First-principles data

According to PET-MAD-S 1.6 (machine-learned potential), tetragonal Zn4S3Se (#139) has a cell volume of 269.4 Å³ and a number of formula units Z of 2.

At the Stillinger-Weber (force field) level, lonsdaleite Si shows a unit cell volume (4 atoms) of 80.09 Å³.

According to r2SCAN+rVV10, monoclinic CsRbCu2ZrSe4 (#3) has a conventional cell volume (9 atoms) of 245.2 Å³.

According to r²SCAN, monoclinic Mg2ZnCd3O6 (magnesium zinc cadmium oxide) (#8) has a unit cell volume (Z = 2) of 335.1 Å³.

According to PET-MAD-S 1.6 (machine-learned potential), monoclinic In3Ga3Al2Sb8 (indium gallium aluminum antimonide) (#8) has a volume of the conventional unit cell (32 atoms) of 1002 Å³.

At the r2SCAN+rVV10 level, monoclinic SrCa3Hf4O12 (strontium calcium hafnium oxide) (#6) shows a unit-cell volume (20 atoms) of 256.8 Å³.

According to PET-MAD-S 1.6 (machine-learned potential), SrCuGe2 (P21/m) has a unit cell volume of 165.0 Å³ and a number of formula units Z of 2.

At the HSE level, KLiRbIrH6 (F-43m) shows a volume of the conventional unit cell (Z = 4) of 570.1 Å³.

According to PBE0, trigonal KFeO6Cl (#149) has a cell volume (9 atoms) of 113.7 Å³.

At the mBEEF level, Mg2ZnCdO4 (C2/m) shows a volume of the conventional unit cell of 167.4 Å³ and a number of atoms in the cell of 16.

According to r2SCAN+rVV10, Ca(SH)Br (P63mc) has a conventional cell volume (8 atoms) of 194.9 Å³.

According to r²SCAN, tetragonal Ti2Pd2Cu2InAl (#115) has a unit cell volume of 119.7 Å³ and a number of atoms in the cell of 8.

At the PET-OMat-S (machine-learned potential) level, trigonal NaCu4Se2S2 (#156) shows a unit cell volume of 165.0 Å³ and a number of formula units Z of 1.

At the rVV10 level, cubic H4NCl (#215) shows a unit cell volume (6 atoms) of 55.75 Å³.

At the GGA-PBEsol level, monoclinic PtCo3SiGe3 (#6) shows a unit cell volume (8 atoms) of 105.9 Å³.

According to PET-MAD-S 1.6 (machine-learned potential), Mg2Hg4Se5S (P1) has a unit-cell volume of 335.5 Å³ and a number of formula units Z of 1.